- Mg5TeSe4 (space group I-4m2): r²SCAN+rVV10 isochoric specific heat at 298 K 0.407 J/(g K)
- Ba₃Se₂S (space group No. 15): r²SCAN+rVV10 isochoric specific heat at 298 K 0.242 J/(g K)
- MgIn₂F₈ (space group No. 12): r2SCAN meta-GGA isochoric specific heat at 298 K 0.566 J/(g K)
- CaLa2S4 (space group I-42d): r2SCAN meta-GGA isochoric specific heat at 298 K 0.366 J/(g K)
- NiInF₆ (space group No. 2): r²SCAN+U isochoric specific heat at 298 K 0.573 J/(g K)
- BaYAgSe₂S (space group No. 63): r²SCAN+rVV10 isochoric specific heat at 298 K 0.274 J/(g K)
- antiferroelectric NaCN (space group Pmmn): r2SCAN meta-GGA isochoric specific heat at 298 K 1.28 J/(g K)
- Rb₃PbCl₅ (space group No. 62): r²SCAN+rVV10 isochoric specific heat at 298 K 0.341 J/(g K)
- SrVO3Cl (space group Pnma): r2SCAN meta-GGA isochoric specific heat at 298 K 0.532 J/(g K)
- LaCo₃O₆ (space group No. 12): r²SCAN+U isochoric specific heat at 298 K 0.424 J/(g K)
- alpha-quartz germanium oxide (space group No. 152): r2SCAN meta-GGA isochoric specific heat at 298 K 0.498 J/(g K)
- SrMgGe₂O₆ (space group No. 15): r2SCAN meta-GGA isochoric specific heat at 298 K 0.524 J/(g K)
- YN (space group P63/mmc): r2SCAN meta-GGA isochoric specific heat at 298 K 0.394 J/(g K)
- Gd3SbO3 (space group C2/m): r2SCAN meta-GGA isochoric specific heat at 298 K 0.240 J/(g K)
- cubic cadmium(II) sulfide (space group No. 216): r2SCAN meta-GGA isochoric specific heat at 298 K 0.321 J/(g K)
- RuAsTe (space group No. 14): r2SCAN meta-GGA isochoric specific heat at 298 K 0.230 J/(g K)